the study of a defect (r2SCAN+rVV10, against HSE06's band edges) gives a phosphorus interstitial defect in InGeSe3 in P-31m a defect's formation energy in mid-gap, under the growth that favours it of 1.72 eV and an interstitial's formation energy in mid-gap, from its element of 1.72 eV.

r2SCAN+rVV10 gives TlAtBr2 in R-3m a field gradient Vzz (Tl) of 1.76 ×10²¹ V/m², a field gradient's asymmetry (Tl) of 0.00, a field gradient Vzz (At) of 403 ×10²¹ V/m², a field gradient's asymmetry (At) of 0.00, a field gradient Vzz (Br) of 37.7 ×10²¹ V/m² and a field gradient's asymmetry (Br) of 0.00.

HSE06+SOC gives ordered CdTe0.875Se0.125 in F-43m a undoped carriers of each sign (600 K) of 2.4e+14 per cm³ and a undoped carriers of each sign (900 K) of 1.8e+16 per cm³.

HSE06+SOC gives hole carriers in rhombohedral NaAsF6 (remark: The holes are so heavy that they may hop rather than move in bands, which the calculation assumes) a highest power factor over relaxation time (300 K) of 3.5 ×10¹⁰ W/(m K² s), a highest power factor over relaxation time (600 K) of 3.6 ×10¹⁰ W/(m K² s) and a highest power factor over relaxation time (900 K) of 3.3 ×10¹⁰ W/(m K² s).

r2SCAN+rVV10 predicts that Na2PbTeSe in Cmcm has an energy above hull of 78 meV/atom, a cohesive energy of 2.98 eV/atom, a density of 4.76 g/cm³ and a formation energy with spin-orbit coupling of -0.831 eV/atom.

r2SCAN meta-GGA predicts that Ag3SF2 in Immm has a density of states within about 0.2 eV of the Fermi level of 0.292 states/eV per atom.

r2SCAN+rVV10 predicts that glassy 53Al2O3·47Y2O3 (remark: a learned potential made the glass) has a harmonic heat capacity (500 K) of 0.678 J/(g K) and a harmonic heat capacity (600 K) of 0.705 J/(g K).

r2SCAN meta-GGA gives Zr5Ga2Si2 in Cmce a plasma frequency of 2.56 eV, a rms Fermi velocity of 2.82 ×10⁵ m/s, a resistivity times mean free path of 22.9 ×10⁻¹⁶ Ω m², a lowest plasma frequency of 1.62 eV, a highest plasma frequency of 3.04 eV and a resistivity times mean free path along best axis of 16.8 ×10⁻¹⁶ Ω m².

r2SCAN meta-GGA gives Na2Mg2Al(PO4)3 in Iba2 a density of 3.42 g/cm³, an energy above competing phases of 40 meV/atom and a cohesive energy of 5.39 eV/atom.

r2SCAN+SOC predicts that hole carriers in LaYO2(O2) in Cm has a Seebeck coefficient at 300 K (doping 1e+18 per cm³) of 738 μV/K, a Seebeck coefficient at 300 K (doping 1e+19 per cm³) of 540 μV/K, a Seebeck coefficient at 300 K (doping 1e+20 per cm³) of 345 μV/K and a Seebeck coefficient at 300 K (doping 1e+21 per cm³) of 174 μV/K.

r2SCAN meta-GGA predicts that TaVC2 in R-3m has a states at Fermi level with spin-orbit coupling of 0.35 per eV per atom and a cohesive energy with spin-orbit coupling of 7.43 eV/atom.

PBE0 gives a vacancy on the nitrogen sublattice paired with a hydrogen interstitial defect in beta-Si3N4 a transition level above valence band (-2/-3) of 6.07 eV.

r2SCAN meta-GGA gives Zn2Si2SbAs3 in C2 a refractive indices for light polarised (at θ = 0° from z and φ = 180° from x) of 3.417, a refractive indices for light polarised (along b) of 3.466 and a refractive indices for light polarised (along a) of 3.531.

r2SCAN meta-GGA predicts that Lu6Ge4O17 in P2/c has an isochoric specific heat at 298 K of 0.316 J/(g K).

r2SCAN meta-GGA predicts that NdTbCu2O2Se2 in P4mm has a nearest neighbours (Tb–O) of 2.25 Å, a nearest neighbours (Nd–O) of 2.33 Å and a nearest neighbours (Cu–Se) of 2.49 Å.

r2SCAN+U gives rutile MnF2 in P42/mnm (at 300 K) a lattice thermal conductivity (a) of 6.3 W/(m K), a lattice thermal conductivity (b) of 6.3 W/(m K) and a lattice thermal conductivity (c) of 9.0 W/(m K). In experiments on it, the thermal conductivity is 7.7 W/(m K) (single crystal, along a, 300 K).